First-principles data

According to DFT-r2SCAN, GaIn [P21/m, monoclinic] has a cohesive energy Ec of 2.57 eV per atom, a density of states at the Fermi energy of 0.35 per eV per atom, a bare Sommerfeld coefficient of 1.66 mJ/(mol K²) and a density of 6.82 g/cm3.